Calculated properties

TbMnSi (P4/nmm) / DFT (r2SCAN) (remark: 4f moments left out) / logarithmic volume derivative of the magnetic moment 0.62 / hydrostatic bulk modulus 85.5 GPa
BaCoZn3 (Pm-3m) / DFT (r2SCAN) / logarithmic volume derivative of the magnetic moment 3.09 / hydrostatic bulk modulus 60.1 GPa
Sc4AsP2 (Cmcm) / DFT (r2SCAN) / logarithmic volume derivative of the magnetic moment 0.81 / hydrostatic bulk modulus 91.2 GPa
Hf6CoCu (I4/mmm) / DFT (r2SCAN) / logarithmic volume derivative of the magnetic moment 1.48 / hydrostatic bulk modulus 119 GPa
Mn2WGa (Fm-3m) / DFT (r2SCAN) / logarithmic volume derivative of the magnetic moment 1.14 / hydrostatic bulk modulus 150 GPa
TiCrAg (P4/nmm) / DFT (r2SCAN) / logarithmic volume derivative of the magnetic moment 2.01 / hydrostatic bulk modulus 108 GPa
Y3CoSi2 (Pnma) / DFT (r2SCAN) / logarithmic volume derivative of the magnetic moment 2.38 / hydrostatic bulk modulus 76.9 GPa
Co3Ir5 (C2/c) / DFT (r2SCAN) / logarithmic volume derivative of the magnetic moment 1.19 / hydrostatic bulk modulus 293 GPa